Calculated properties

[hybrid DFT (HSE06)] BaF6Ru (R-3m, no. 166): calculated bandgap = 2.5 eV
[hybrid DFT (HSE06)] Cl3K2Tl (Immm, no. 71), (001) face, 20.0 Å film: calculated bandgap = 4.6 eV